r2SCAN+rVV10 gives amorphous Si80B20 oxynitride with 40% N (remark: a learned potential made the glass) a harmonic cV at 500 K of 1.00 J g⁻¹ K⁻¹ and a harmonic cV at 600 K of 1.08 J g⁻¹ K⁻¹.
r2SCAN+rVV10 predicts that melt-quenched amorphous Ta20.1Al7.7La4.2O68.1 (remark: a learned potential made the glass) has a harmonic cV at 100 K of 0.140 J g⁻¹ K⁻¹, a harmonic cV at 150 K of 0.206 J g⁻¹ K⁻¹, a harmonic cV at 200 K of 0.258 J g⁻¹ K⁻¹, a harmonic cV at 250 K of 0.299 J g⁻¹ K⁻¹, a harmonic cV at room temperature of 0.329 J g⁻¹ K⁻¹ and a harmonic cV at 400 K of 0.370 J g⁻¹ K⁻¹.
r2SCAN meta-GGA gives amorphous Fe63Ni23Hf14 (remark: a learned potential made the glass) a harmonic cV at 100 K of 0.200 J g⁻¹ K⁻¹, a harmonic cV at 150 K of 0.260 J g⁻¹ K⁻¹, a harmonic cV at 200 K of 0.290 J g⁻¹ K⁻¹, a harmonic cV at 250 K of 0.306 J g⁻¹ K⁻¹, a harmonic cV at room temperature of 0.315 J g⁻¹ K⁻¹ and a harmonic cV at 400 K of 0.325 J g⁻¹ K⁻¹.
r2SCAN+rVV10 gives melt-quenched amorphous Hf13.9Zr12.2Al8.7O65.2 (remark: a learned potential made the glass) a harmonic cV at 500 K of 0.450 J g⁻¹ K⁻¹ and a harmonic cV at 600 K of 0.467 J g⁻¹ K⁻¹.
r2SCAN meta-GGA predicts that amorphous Fe80P11Co9 (remark: a learned potential made the glass) has a harmonic cV at 500 K of 0.451 J g⁻¹ K⁻¹ and a harmonic cV at 600 K of 0.456 J g⁻¹ K⁻¹.